First-principles data

## TiRh5 in Cmmm, at 15 GPa
WC results
density of states within about 0.2 eV of the Fermi energy: 1.013 states/eV per atom

## HfZrTa2NbC5 in Imm2, +1.5% biaxial strain in the (001) plane
DFT (PBEsol) results
density of states within about 0.2 eV of the Fermi energy: 0.317 states/eV per atom
strain energy: 9.972 meV atom⁻¹
average in-plane stress (tensile positive): 9.018 GPa